r²SCAN run on ErZn2 (space group Imma) finished: mean net atomic charge of Er from Bader analysis = 1.53 e, mean net atomic charge of Zn from Bader analysis = -0.77 e